| formula | symmetry | system | method | remark | smallest first-neighbour distance of gallium [Å] | first-shell Ga bond distance (max.) [Å] |
|---|---|---|---|---|---|---|
| Ag1 Cu2 Ga1 S4 | Pmn2_1 | -3% [001] uniaxial strain | r²SCAN | doubtful: two programs disagree under PBEsol | 2.276 | 2.299 |